WC run on UPt2 (Cmcm) (remark: other calculations of this phase find no net moment) finished: net magnetic moment = 1.10 μB per formula unit
r2SCAN run on CdSb2 (I4122, tetragonal) finished: magnetic moment = 0.00 μB/formula unit
HSE06 run on LaLuVO5 (Pnma, orthorhombic) finished: total spin moment per formula unit = 0.00 μB
HSE06 run on Ca2RuSbO6 (C2/m, monoclinic) (remark: another spin order may be lower) finished: magnetic moment = 1.0 μB/formula unit
r2SCAN run on Cu5Si2 (C2/m, monoclinic) finished: total spin moment = 0.00 μB/formula unit
r²SCAN+U run on KCoPt2O6 (P-31m, trigonal) finished: magnetic moment = 0.00 μB per formula unit
r2SCAN run on CoPtZnO4 (Imma, orthorhombic) (remark: another spin order may be lower) finished: total spin moment = 3.01 μB/formula unit
r2SCAN run on Ho2Al3 (Fdd2) (remark: 4f moments left out) finished: net magnetisation per formula unit = 0.00 μ_B